Computed values

We ran r2SCAN meta-GGA on Zn2SnGeN4 (Pmn21) (at 300 K) and found that its 50% thermal conductivity accumulation frequency is 65 1/cm and its 90% thermal conductivity accumulation frequency is 130 1/cm.
We ran r2SCAN meta-GGA on La(CN2)Cl (P21/m) (at 300 K) and found that its 50% thermal conductivity accumulation frequency is 63 1/cm and its 90% thermal conductivity accumulation frequency is 162 1/cm.
When stannite-type Cu₂CdSiTe₄ (at a temperature of 300 K) is calculated with r2SCAN+rVV10, the 50% thermal conductivity accumulation frequency is 28 1/cm and the 90% thermal conductivity accumulation frequency is 72 1/cm.
When the aluminum chromium tin oxide AlCrSnO₆ (P4₂nm, tetragonal) (at a temperature of 300 K) is calculated with r2SCAN+U, the 50% thermal conductivity accumulation frequency is 89 1/cm and the 90% thermal conductivity accumulation frequency is 236 1/cm.
We ran r2SCAN meta-GGA on marcasite-type ruthenium ditelluride (Pnnm, orthorhombic) (at a temperature of 300 K) and found that its 50% thermal conductivity accumulation frequency is 78 1/cm and its 90% thermal conductivity accumulation frequency is 148 1/cm.
We ran r2SCAN+U on Mg4VO5 (I4/m) (at 300 K) and found that its 50% thermal conductivity accumulation frequency is 134 1/cm and its 90% thermal conductivity accumulation frequency is 322 1/cm.
When triple perovskite barium nickel niobate (at a temperature of 600 K) is calculated with r2SCAN+U, the 50% thermal conductivity accumulation frequency is 62 1/cm and the 90% thermal conductivity accumulation frequency is 300 1/cm.
We ran r2SCAN+U on the lithium manganese iron oxide LiMnFeO₄ (Imma, orthorhombic) (at a temperature of 300 K) and found that its 50% thermal conductivity accumulation frequency is 76 1/cm and its 90% thermal conductivity accumulation frequency is 173 1/cm.
When 6H-perovskite Ba₃ZrIr₂O₉ (at a temperature of 600 K) is calculated with r2SCAN meta-GGA, the 50% thermal conductivity accumulation frequency is 57 1/cm and the 90% thermal conductivity accumulation frequency is 231 1/cm.
When Ca₂Sc₂Si₂O (I4/mmm, tetragonal) (at a temperature of 600 K) is calculated with r2SCAN meta-GGA, the 50% thermal conductivity accumulation frequency is 77 1/cm and the 90% thermal conductivity accumulation frequency is 219 1/cm.
We ran r2SCAN meta-GGA on the iron vanadium selenide Fe₃VSe₄ (P4̄, tetragonal) (at a temperature of 600 K) and found that its 50% thermal conductivity accumulation frequency is 33 1/cm and its 90% thermal conductivity accumulation frequency is 74 1/cm.
When the lutetium ruthenium oxide Lu₆RuO₁₂ (R3̄, rhombohedral) (at a temperature of 300 K) is calculated with r2SCAN meta-GGA, the 50% thermal conductivity accumulation frequency is 44 1/cm and the 90% thermal conductivity accumulation frequency is 153 1/cm.
We ran r2SCAN+rVV10 on ZrTeS₂ (P2₁/m, monoclinic) (at a temperature of 300 K) and found that its 50% thermal conductivity accumulation frequency is 49 1/cm and its 90% thermal conductivity accumulation frequency is 126 1/cm.
When the cobalt manganese sulfide CoMn₂S₄ (C2/m, monoclinic) (at a temperature of 300 K) is calculated with r2SCAN meta-GGA, the 50% thermal conductivity accumulation frequency is 62 1/cm and the 90% thermal conductivity accumulation frequency is 209 1/cm.
When Ba2Mn(BO3)2 (R-3m) (at 300 K) is calculated with r2SCAN+U, the 50% thermal conductivity accumulation frequency is 93 1/cm and the 90% thermal conductivity accumulation frequency is 252 1/cm.
We ran r2SCAN meta-GGA on ZrB12 (Fm-3m) (at 300 K) and found that its 50% thermal conductivity accumulation frequency is 277 1/cm and its 90% thermal conductivity accumulation frequency is 586 1/cm.
When lanthanum orthoantimonate (P2₁/c, monoclinic) (at a temperature of 600 K) is calculated with r2SCAN meta-GGA, the 50% thermal conductivity accumulation frequency is 54 1/cm and the 90% thermal conductivity accumulation frequency is 321 1/cm.
When the sodium silver oxide NaAg₃O₂ (Ibam, orthorhombic) (at a temperature of 300 K) is calculated with r2SCAN meta-GGA, the 50% thermal conductivity accumulation frequency is 45 1/cm and the 90% thermal conductivity accumulation frequency is 147 1/cm.
When LaSc3S6 (P21/m) (at 600 K) is calculated with r2SCAN meta-GGA, the 50% thermal conductivity accumulation frequency is 59 1/cm and the 90% thermal conductivity accumulation frequency is 167 1/cm.
When sodium orthogermanate (P1̄, triclinic) (at a temperature of 600 K) is calculated with r2SCAN meta-GGA, the 50% thermal conductivity accumulation frequency is 62 1/cm and the 90% thermal conductivity accumulation frequency is 178 1/cm.
We ran r2SCAN meta-GGA on pseudocubic Si₃P₄ (P4̄3m, cubic) (at a temperature of 300 K) and found that its 50% thermal conductivity accumulation frequency is 102 1/cm and its 90% thermal conductivity accumulation frequency is 202 1/cm.
When Na2PdSe2 (Cmc21) (at 300 K) is calculated with r2SCAN meta-GGA, the 50% thermal conductivity accumulation frequency is 50 1/cm and the 90% thermal conductivity accumulation frequency is 106 1/cm.
When Ba₂HOBr (P3m1, trigonal) (at a temperature of 300 K) is calculated with r2SCAN+rVV10, the 50% thermal conductivity accumulation frequency is 52 1/cm and the 90% thermal conductivity accumulation frequency is 90 1/cm.